First-principles data

AgAu₂Cu (P4/mmm, No. 123) was studied in r2SCAN, where its copper 3d density of states at the Fermi energy per eV per copper atom equals 0.081, its silver 4d density of states at the Fermi energy per eV per silver atom equals 0.046 and its gold 5d density of states at the Fermi energy per eV per gold atom equals 0.087.
Within r2SCAN, AlMnRuV (F4̄3m, No. 216) is found to have a vanadium 3d density of states at the Fermi energy per eV per vanadium atom of 0.28, a manganese 3d density of states at the Fermi energy per eV per manganese atom of 1.22, a ruthenium 4d density of states at the Fermi energy per eV per ruthenium atom of 0.48 and an aluminum 3p density of states at the Fermi energy per eV per aluminum atom of 0.041.
DyAlGe (Cmcm) was studied in r2SCAN, where its dysprosium 5d density of states at the Fermi energy per eV per dysprosium atom equals 0.36, its aluminum 3p density of states at the Fermi energy per eV per aluminum atom equals 0.087, its germanium 4s density of states at the Fermi energy per eV per germanium atom equals 0.017 and its germanium 4p density of states at the Fermi energy per eV per germanium atom equals 0.22.
Within r²SCAN+rVV10, As₃La₆S₂Sb (C2/m, No. 12) is found to have a lanthanum 5d density of states at the Fermi energy per eV per lanthanum atom of 0.48, a lanthanum 4f density of states at the Fermi energy per eV per lanthanum atom of 0.075, an antimony 5s density of states at the Fermi energy per eV per antimony atom of 0.002, an antimony 5p density of states at the Fermi energy per eV per antimony atom of 0.10, an arsenic 4s density of states at the Fermi energy per eV per arsenic atom of 0.001 and an arsenic 4p density of states at the Fermi energy per eV per arsenic atom of 0.069.
Within r2SCAN, MgHfIrPt (F-43m) is found to have a hafnium 5d density of states at the Fermi energy per eV per hafnium atom of 0.43, an iridium 5d density of states at the Fermi energy per eV per iridium atom of 0.49 and a platinum 5d density of states at the Fermi energy per eV per platinum atom of 0.35.
Ag₆ScY₅ (Cmmm, No. 65) was studied in r2SCAN, where its yttrium 4d density of states at the Fermi energy per eV per yttrium atom equals 0.84, its scandium 3d density of states at the Fermi energy per eV per scandium atom equals 0.94 and its silver 4d density of states at the Fermi energy per eV per silver atom equals 0.060.
SmRh4B4 (P42/nmc) was studied in r2SCAN, where its samarium 5d density of states at the Fermi energy per eV per samarium atom equals 0.58, its rhodium 4d density of states at the Fermi energy per eV per rhodium atom equals 0.59 and its boron 2p density of states at the Fermi energy per eV per boron atom equals 0.29.
Ir₆Sc₃Si₅ (Pmmn, No. 59) was studied in r2SCAN, where its scandium 3d density of states at the Fermi energy per eV per scandium atom equals 0.54, its iridium 5d density of states at the Fermi energy per eV per iridium atom equals 0.28 and its silicon 3p density of states at the Fermi energy per eV per silicon atom equals 0.22.
Within r²SCAN+rVV10, CaSb₃V (Pbcm, No. 57) is found to have a calcium 3d density of states at the Fermi energy per eV per calcium atom of 0.20, a vanadium 3d density of states at the Fermi energy per eV per vanadium atom of 0.20, an antimony 5s density of states at the Fermi energy per eV per antimony atom of 0.017 and an antimony 5p density of states at the Fermi energy per eV per antimony atom of 0.19.
Within r²SCAN+rVV10, BiPt₂SnSr (P2₁/m, No. 11) is found to have a strontium 4d density of states at the Fermi energy per eV per strontium atom of 0.31, a platinum 5d density of states at the Fermi energy per eV per platinum atom of 0.30, a tin 5s density of states at the Fermi energy per eV per tin atom of 0.056, a tin 5p density of states at the Fermi energy per eV per tin atom of 0.52, a bismuth 6s density of states at the Fermi energy per eV per bismuth atom of 0.061 and a bismuth 6p density of states at the Fermi energy per eV per bismuth atom of 0.46.
Within r2SCAN, GaIrPdSnSr (P4/nmm, No. 129) is found to have a tin 5p density of states at the Fermi energy per eV per tin atom of 0.58.
HfRh₂Sr (P4/mmm, No. 123) was studied in r2SCAN, where its strontium 4d density of states at the Fermi energy per eV per strontium atom equals 0.28, its hafnium 5d density of states at the Fermi energy per eV per hafnium atom equals 0.32 and its rhodium 4d density of states at the Fermi energy per eV per rhodium atom equals 0.23.
Within r2SCAN, YMgAgIn (F-43m) is found to have an yttrium 4d density of states at the Fermi energy per eV per yttrium atom of 0.61, a silver 4d density of states at the Fermi energy per eV per silver atom of 0.036, an indium 5s density of states at the Fermi energy per eV per indium atom of 0.011 and an indium 5p density of states at the Fermi energy per eV per indium atom of 0.33.
Within r2SCAN, low-temperature phase BiMn (P6₃/mmc, No. 194) is found to have a manganese 3d density of states at the Fermi energy per eV per manganese atom of 0.29, a bismuth 6s density of states at the Fermi energy per eV per bismuth atom of 0.013 and a bismuth 6p density of states at the Fermi energy per eV per bismuth atom of 0.34.
Br₄KORe (C2/m, No. 12) was studied in r²SCAN+rVV10, where its rhenium 5d density of states at the Fermi energy per eV per rhenium atom equals 0.28, its oxygen 2p density of states at the Fermi energy per eV per oxygen atom equals 0.14 and its bromine 4p density of states at the Fermi energy per eV per bromine atom equals 0.014.
InY₂Zn (P4/mmm, No. 123) was studied in r2SCAN, where its yttrium 4d density of states at the Fermi energy per eV per yttrium atom equals 1.10, its zinc 3d density of states at the Fermi energy per eV per zinc atom equals 0.021, its indium 5s density of states at the Fermi energy per eV per indium atom equals 0.029 and its indium 5p density of states at the Fermi energy per eV per indium atom equals 0.22.
Within r2SCAN, InNY₃ (P6₃/mmc, No. 194) is found to have an yttrium 4d density of states at the Fermi energy per eV per yttrium atom of 0.46, an indium 5s density of states at the Fermi energy per eV per indium atom of 0.002, an indium 5p density of states at the Fermi energy per eV per indium atom of 0.031 and a nitrogen 2p density of states at the Fermi energy per eV per nitrogen atom of 0.051.
Within r2SCAN, AlAuNbZn (Pmmm, No. 47) is found to have a niobium 4d density of states at the Fermi energy per eV per niobium atom of 1.37, a gold 5d density of states at the Fermi energy per eV per gold atom of 0.21, a zinc 3d density of states at the Fermi energy per eV per zinc atom of 0.013 and an aluminum 3p density of states at the Fermi energy per eV per aluminum atom of 0.12.
Within r2SCAN, B₆Ta₂V₃ (Cmmm, No. 65) is found to have a tantalum 5d density of states at the Fermi energy per eV per tantalum atom of 0.32, a vanadium 3d density of states at the Fermi energy per eV per vanadium atom of 0.85 and a boron 2p density of states at the Fermi energy per eV per boron atom of 0.053.
Ga₉Pd₃Sr₂ (C2/c, No. 15) was studied in r2SCAN, where its strontium 4d density of states at the Fermi energy per eV per strontium atom equals 0.26, its palladium 4d density of states at the Fermi energy per eV per palladium atom equals 0.11, its gallium 4s density of states at the Fermi energy per eV per gallium atom equals 0.039 and its gallium 4p density of states at the Fermi energy per eV per gallium atom equals 0.15.
LuSn₂ (Cmcm, No. 63) was studied in r2SCAN, where its lutetium 5d density of states at the Fermi energy per eV per lutetium atom equals 0.48, its lutetium 4f density of states at the Fermi energy per eV per lutetium atom equals 0.002, its tin 5s density of states at the Fermi energy per eV per tin atom equals 0.039 and its tin 5p density of states at the Fermi energy per eV per tin atom equals 0.26.
Cu₂Sc₂Si₃ (Cmcm, No. 63) was studied in r2SCAN, where its scandium 3d density of states at the Fermi energy per eV per scandium atom equals 0.50, its copper 3d density of states at the Fermi energy per eV per copper atom equals 0.069 and its silicon 3p density of states at the Fermi energy per eV per silicon atom equals 0.15.
Within r2SCAN, Cu₂MgO₄ (Imma, No. 74) is found to have a copper 3d density of states at the Fermi energy per eV per copper atom of 0.48 and an oxygen 2p density of states at the Fermi energy per eV per oxygen atom of 0.32.
Within r2SCAN, Y4Au3Zn (Pmm2) is found to have an yttrium 4d density of states at the Fermi energy per eV per yttrium atom of 1.11, a gold 5d density of states at the Fermi energy per eV per gold atom of 0.049 and a zinc 3d density of states at the Fermi energy per eV per zinc atom of 0.011.